Calculated properties

With r2SCAN meta-GGA, we obtain for Ti$_{16}$Ge$_{7}$C$_{6}$ [P3m1] (remark: the magnetic order is undecided) a largest site-resolved magnetic moment of 0.07 μ_B, a net magnetization of 0.00 T, an absolute value of the spin polarization at E$_{F}$ of 1 % and an energy gain of the FM state over the most stable alternative spin configuration of 0.0 meV per magnetic atom. Calculations on CoF$_{3}$ [P2$_{1}$/c] with r2SCAN+U yield a largest site-resolved magnetic moment of 3.10 μ_B, a net magnetization of 0.00 T and an energy gain of the FM state over the most stable alternative spin configuration of -142 meV per magnetic atom. Measurements on CoF3 (R-3c) find an ordered moment of 4.4 μB (for Co, 4.2 K). Calculations on CoMoN$_{2}$ [P$\bar{6}$m2] with r2SCAN meta-GGA yield a largest site-resolved magnetic moment of 2.33 μ_B, a net magnetization of 0.00 T and an absolute value of the spin polarization at E$_{F}$ of 0.0 %. With r2SCAN+U, we obtain for LiNi2FeO4 [Imma] (remark: the magnetic order is undecided) a largest site-resolved magnetic moment of 3.93 μ_B, a net magnetization of 0.81 T and an energy gain of the FM state over the most stable alternative spin configuration of -98 meV per magnetic atom.